derived from HSE06, and from the study of doping limits (r²SCAN, against HSE06's band edges) predicts that AgBO2 in No. 9 has a span between the two doping limits of 1.84 eV.